Computed values

Task: estimate the r²SCAN result for Sr3YCu3O8 (space group I4mm).
Answer: conventional cell volume 389.4 Å³ and number of formula units Z 2

Task: estimate the PET-MAD-S 1.6 (machine-learned potential) result for AlGa3P3As (space group P3m1, trigonal).
Answer: conventional cell volume 167.6 Å³ and number of formula units Z 1

Task: estimate the r²SCAN result for β-pyrochlore Os2CsO6.
Answer: conventional cell volume 1058 Å³ and number of formula units Z 8

Task: estimate the GGA-PBEsol result for cubic titanium disulfide (space group Fd-3m, cubic).
Answer: conventional cell volume 888.9 Å³ and number of atoms in the cell 48

Task: estimate the HSE06 result for zircon-type yttrium arsenate (space group I41/amd, tetragonal).
Answer: conventional cell volume 314.2 Å³ and number of formula units Z 4

Task: estimate the GGA-PBE result for Sn2AuCo2Cu (space group P-3m1, trigonal).
Answer: conventional cell volume (6 atoms) 92.93 Å³ and volume per atom 15.49 Å³

Task: estimate the HSE06 result for Ag2CaSiSe4 (space group I222, orthorhombic).
Answer: conventional cell volume 399.0 Å³, number of formula units Z 2 and volume per atom 24.94 Å³

Task: estimate the PET-OMAD-S (machine-learned potential) result for AuMoTi2 (space group Fm-3m, cubic).
Answer: conventional cell volume (Z = 4) 249.8 Å³